DFT results

hexagonal tungsten diselenide (0001) with a cubic beryllium sulfide (111)B overlayer
functional: r2SCAN+rVV10 with HSE06 band edges
VBO (BeS − WSe2): -0.25 eV
CBO (BeS − WSe2): 2.41 eV

cubic germanium(110) with an orthorhombic yttrium scandate (001) overlayer
functional: r2SCAN+rVV10 with HSE06 band edges
VBO (YScO3 − Ge): -3.37 eV
CBO (YScO3 − Ge): 2.27 eV

Cmcm TlI(010) on F-43m ZnS(110)
functional: r2SCAN+rVV10 with HSE06 band edges
VBO (TlI − ZnS): 0.52 eV

cubic gallium phosphide (111)A with a cubic ceria(111) overlayer, fit 3
functional: r2SCAN+rVV10 with HSE06 band edges
VBO (CeO2 − GaP): -2.43 eV
CBO (CeO2 − GaP): -1.16 eV